Simulation summary

crystal & symmetry & method & bulk modulus B0 [GPa] & measured \\
\hline
Nb6SnTe & Pm-3 & r2SCAN+rVV10 & 181 & - \\
orthorhombic platinum silicide & Pnma & r²SCAN & 188 & - \\
CuInF6 & C2/m & r2SCAN+rVV10 & 56 & - \\
potassium cyanide & P1 & r²SCAN & 29 & KCN (NaCl type, Fm-3m): bulk modulus 14.3 GPa \\
WAlS3O & P-1 & PBEsol & 58 & - \\
Fr2WOCl5 & I4mm & PBEsol & 11 & - \\
Pd8Ge & I4/mmm & r²SCAN & 183 & - \\
Ca5Si7 & P-62m & r²SCAN & 62 & - \\
Au3Zn2Al2 & C2/m & r²SCAN & 115 & - \\
cubic BaSnO3 & Pm-3m & vdW-DF2 & 117 & bulk modulus 146 GPa (cubic, ceramic) \\
TlGeSbI6 & P312 & PBEsol & 15 & - \\
WNbPt2 & Cmmm & SevenNet-l3i5 (machine-learned potential) & 267 & - \\
Sc3HfTi2P6 & C2/m & PET-OMAD-S (machine-learned potential) & 118 & - \\
LaY4Ag & P4/mmm & HSE06 & 39 & - \\
bismuth niobate & P213 & r²SCAN & 35 & - \\
La3ErO6 & R-3 & r²SCAN & 127 & - \\